First-principles data

crystal & symmetry & system & theory & remark & result \\
\hline
Li2ZrN2 & P-3m1 & - & DFT (r2SCAN) & - & valence-band separation Ev1 − Ev2 0.00 eV \\
Rb2KAs2 & #15 & - & r2SCAN+rVV10 & - & calculated Eg 0.00 eV \\
LaPt2Ag2 & #139 & - & DFT (r2SCAN) & - & D(EF) with spin-orbit interaction 0.44 per eV per atom \\
Ba2CuP2 & #12 & - & r2SCAN+rVV10 & - & real part ε1 of the complex permittivity for 633 nm light 11; dielectric loss factor ε″ at 633 nm wavelength 9.0 \\
wurtzite CdO & - & holes & r2SCAN+SOC & The undoped crystal's own electrons and holes change the coefficient by 10 μV/K or more up to 10¹⁹ per cm³ at 300 K, up to 10²⁰ at 600 K and up to 10²⁰ at 900 K, and the second set's often at heavier doping and lower temperature too. Those values, of which some even have their sign reversed, hang on the gap, and on giving electrons and holes the same relaxation time. r2SCAN usually makes a gap too narrow. HSE06 gives these bands a gap of 1.10 eV & peak thermoelectric power factor per relaxation time at 300 K 11 ×10¹⁰ W/(m K² s); peak thermoelectric power factor per relaxation time at 600 K 30 ×10¹⁰ W/(m K² s); peak thermoelectric power factor per relaxation time at 900 K 51 ×10¹⁰ W/(m K² s) \\
Sc2PdAg & #123 & - & DFT (r2SCAN) & - & CIE 1976 lightness 68; a* value 11; colour coordinate b* 16; C* 20 \\
melt-quenched amorphous silicon-oxygen (33.3 at.% Si and 66.7 at.% O) & - & Y atom occupying a Si site, site-averaged & hybrid DFT (HSE06) & this method missed its lab check; a learned potential made the glass; HSE06 spreads holes too much in silica & vertical charge transition level above the VBM, charge 0 to -1 4.76 eV; vertical charge transition level below the CBM, charge 0 to -1 2.74 eV; vertical charge transition level above the VBM, charge -1 to 0 0.96 eV; vertical charge transition level below the CBM, charge -1 to 0 6.54 eV \\
3C-SiC & F-43m & vacancy of Si next to interstitial H & hybrid DFT (HSE06) & v_Si–H_i(+1) can rearrange into a lower defect; v_Si–H_i can rearrange into a lower defect; shallow levels aren't counted & upper limit of the stable charge-state range 1 e \\
MgBr2 & P-3m1 & - & r2SCAN+rVV10 shifted to the HSE06 gap & - & n⊥c (λ = 589 nm) 1.88; refractive index at 589 nm for light polarized along c 1.86 \\
CaCuSn & P4/nmm & Ni substituting for Cu, 1 in 8 & r2SCAN+rVV10 & - & energy of substitution 0.01 eV \\
CdZr3 & I4/mmm & - & DFT (r2SCAN) & - & a 4.381 angstrom; c-axis lattice parameter 9.225 angstrom; mass per unit volume 7.240 g/cc; mean nearest-neighbor separation 3.098 angstrom; mean nearest-neighbour (NN) distance of cadmium for a coordination number of 12 3.153 angstrom \\
Ta5V & #63 & - & DFT (r2SCAN) & - & V/N 17.6 A^3/atom \\
double perovskite Sr2AlTaO6 & #225 & uniaxially strained by +2.4% along [001] & PET-OMat-S (machine-learned potential) & - & strain energy 4.380 meV/atom; uniaxial stress (tension positive) 4.635 GPa \\
CaBrCl & #156 & - & r2SCAN+rVV10 & - & V/N 29.8 A^3/atom \\
MnAs2O6 & #162 & - & r2SCAN+U & - & max. atomic-sphere spin moment ms 4.34 μ_B \\
LaY3V4O16 & #21 & - & DFT (r2SCAN) & signs depend on the cell's orientation & lattice-mediated part of the Pockels coefficient r41 -0.21 pm/V; lattice-mediated part of the Pockels coefficient r52 -0.13 pm/V; lattice-mediated part of the Pockels coefficient r63 -0.12 pm/V \\
Na2Sb4O7 & #15 & F atom occupying an O lattice site, on the 8f position with (x, y, z) = (0.14, 0.14, 0.49) & hybrid DFT (HSE06) & - & (+1/−1) thermodynamic transition level above the valence band edge 2.97 eV; (+1/−1) thermodynamic transition level below the conduction band edge 1.07 eV \\
La4P2Te & R-3m & - & r2SCAN+rVV10 & - & maximum ρλ over the transport axes 67.0 ×10⁻¹⁶ Ω m²; current spin polarisation P -35 % \\
RhAl3S6 & #148 & +1.6% [0001] uniaxial strain, lateral dimensions fixed & DFT (r2SCAN) & - & strain energy 1.873 meV/atom; uniaxial stress (tension positive) 2.142 GPa \\
FeGaF6 & R-3 & (11-20) surface, ending in 2 F over F & r2SCAN+U & - & occupied surface-state energy relative to the VBM 1.16 eV; average surface stress (fxx + fyy)/2 (positive in tension) -0.2 N/m \\
YZr3N4 & #65 & - & DFT (r2SCAN) & - & absorption cross section per unit volume of a small sphere in water from 400 to 700 nm 57 μm²/μm³; absorption cross section per unit volume of a small sphere in water from 700 to 1350 nm 1.2 μm²/μm³ \\
Sr3Fe2TiO9 & #123 & - & hybrid DFT (HSE06) & - & calculated Eg 0.00 eV \\
Sr2CaPt7B2 & #166 & - & DFT (r2SCAN) & - & interband imaginary permittivity ε″ at 0.5 eV 43; interband imaginary permittivity ε″ at 0.75 eV 38; interband imaginary permittivity ε″ at 1 eV 48; interband imaginary permittivity ε″ at 1.25 eV 41; interband imaginary permittivity ε″ at 1.5 eV 35; interband imaginary permittivity ε″ at 2 eV 15 \\
AgMo6Te6 & #12 & - & r2SCAN+rVV10 & - & real part ε1 of the complex permittivity for 633 nm light 18; dielectric loss factor ε″ at 633 nm wavelength 14 \\